Calculated properties

Compound; Symmetry; System; Method; Phonon frequency below which 50% of the heat is carried [cm^-1]; Phonon frequency below which 90% of the heat is carried [cm^-1]
LaMnOSe2; C2/m; at 600 kelvin; r²SCAN; 61; 132
Mn5CrO12; C2/m; at 600 kelvin; r²SCAN+U+rVV10; 153; 331
PrHo3S6; P21/m; at 300 K; r²SCAN; 43; 102
K4Al3Si3O12; P-43n; at 300 kelvin; r²SCAN; 59; 411
Ba4SrS5; Immm; at 300 kelvin; r²SCAN+rVV10; 36; 92
Sr3AsP; P21/c; at 600 K; r²SCAN+rVV10; 33; 121
MnVO3; P-1; at 300 K; r²SCAN+U; 79; 223
CdSc2Se4; Fd-3m; at 300 kelvin; r²SCAN+rVV10; 31; 103
Bi2NiO6; P42/mnm; at 600 K; r²SCAN+U; 63; 160
trigonal Cr2S3; -; at 300 kelvin; r²SCAN; 76; 142
Nd2O2S; P-3m1; at 300 kelvin; r²SCAN; 65; 140
KIn(CO3)2; R-3; at 300 K; r²SCAN; 55; 131